First-principles data

Task: estimate the r²SCAN result for K2Al2Sb2O7 in R-3m, No. 166 (remark: with a line 97% as strong at 527 cm⁻¹).
Answer: dominant Raman peak position (shifts > 50 cm⁻¹) 433 1/cm